Computed values

PbS (space group P63/mmc) by r2SCAN+rVV10 shifted to the HSE06 gap → refractive index at 589 nm (across c) 4.23, refractive index at 589 nm (along c) 4.47; vs lab value: PbS (Fm-3m): refractive index = 4.29 (at 619.9 nm), refractive index = 4.2
K2MoO2S2 (space group C2/c), holes by r2SCAN + SOC → Seebeck coefficient at 600 K (doping 1e+18 per cm³) 711 μV/K, Seebeck coefficient at 600 K (doping 1e+19 per cm³) 513 μV/K, Seebeck coefficient at 600 K (doping 1e+20 per cm³) 314 μV/K, Seebeck coefficient at 600 K (doping 1e+21 per cm³) 116 μV/K